Calculated properties

DFT (r2SCAN) gives Sr₂TaP₂ [C2/m, monoclinic] a unit-cell volume of 3318 Å³ and a number of formula units Z of 24. PET-MAD-S 1.6 (machine-learned potential) predicts that In₂TeS [Ima2, orthorhombic] has a unit-cell volume of 479.2 Å³, a number of formula units Z of 4 and a volume per atom of 29.95 Å³. DFT (r2SCAN) gives BaMg₂InSn [P4/nmm, tetragonal] a unit-cell volume (Z = 2) of 293.0 Å³. optB86b-vdW predicts that La₂AsBi [R3̄m, rhombohedral] has a unit-cell volume (hexagonal axes, Z = 3) of 388.5 Å³. r²SCAN+U+rVV10 predicts that CsNaWBr6 [P-31c] has a unit-cell volume of 693.0 Å³, a number of formula units Z of 2 and a volume per atom of 38.50 Å³. DFT (r2SCAN) gives Cr₃RhN [Pm3̄m, cubic] a unit-cell volume of 60.55 Å³ and a number of atoms in the cell of 5. DFT (PBEsol) gives Ti₂Pd₃Au₄ [C2/m, monoclinic] a unit-cell volume of 280.3 Å³, a number of formula units Z of 2 and a volume per atom of 15.57 Å³. hybrid DFT (HSE06) predicts that NaInSi₂O₆ clinopyroxene has a unit-cell volume of 469.2 Å³ and a number of formula units Z of 4. DFT (PBEsol) predicts that KBiS₂ (potassium bismuth disulfide) [P4/mmm, tetragonal] has a unit-cell volume of 99.78 Å³ and a number of atoms in the cell of 4. r²SCAN+rVV10 predicts that La₄InTe₃ [Pm3̄m, cubic] has a unit-cell volume of 272.7 Å³ and a number of formula units Z of 1. r²SCAN+D4 predicts that Hf₂GeN₂I₄ [Pm, monoclinic] has a unit-cell volume (Z = 1) of 254.2 Å³. DFT (PBEsol) predicts that TiSi₂C₃ [I4̄m2, tetragonal] has a unit-cell volume of 134.2 Å³ and a number of atoms in the cell of 12. DFT (r2SCAN) gives Nb7Cu [R-3m] a unit-cell volume (hexagonal axes) of 416.4 Å³ and a number of formula units Z of 3. PET-MAD-S 1.6 (machine-learned potential) predicts that Ca₂ZnN₂ [I4/mmm, tetragonal] has a unit-cell volume of 159.4 Å³ and a number of atoms in the cell of 10. DFT (r2SCAN) gives SrV₂O₄ [Cmcm, orthorhombic] a unit-cell volume (28 atoms) of 314.1 Å³ and a volume per atom of 11.22 Å³. DFT (r2SCAN) gives ZnSeO4·H2O [C2/c] a unit-cell volume of 385.6 Å³, a number of atoms in the cell of 36 and a volume per atom of 10.71 Å³.